Simulation summary

InScN2 in P4/mmm, #123 by LAK => cell volume 49.51 Å³, number of formula units Z 1
K2TaSbO6 in P4/mmm, #123 by MACE-MPA-0 (machine-learned potential) => cell volume 130.5 Å³, number of formula units Z 1
OsSi4As4 in P1, #1 by vdW-DF2 => unit cell volume 189.9 Å³, number of atoms in the cell 9, volume per atom 21.10 Å³
PrCo4Ni in P-6m2, #187 by r2SCAN meta-GGA => volume of the unit cell (6 atoms) 86.04 Å³
cubic CdS in F-43m, #216 by r2SCAN+D3(BJ)-ATM => unit cell volume (Z = 4) 200.7 Å³
CoSn-type NiIn by HSE06 hybrid DFT => cell volume 102.3 Å³, number of formula units Z 3, volume per atom 17.05 Å³
U5O4S5 in I4/mmm, #139 by r2SCAN meta-GGA => cell volume V 521.1 Å³, number of atoms in the cell 28, volume per atom 18.61 Å³
InSeBr in P63mc, #186 by r2SCAN+D3(BJ) => unit-cell volume (Z = 2) 170.3 Å³